Computed values

Within r2SCAN+rVV10, for the best-conducting or the mean polarisation, MgCu2-type YPt2 is found to have a lowest plasmon excitation energy (polarization-averaged or polarized along the best-conducting direction) of 12.17 eV.
In the lab, CuI (F-43m) shows a band gap of 2.95 eV (298 K). Within vdW-DF-cx, CuI (P3m1) is found to have a calculated E_gap of 0.3 eV.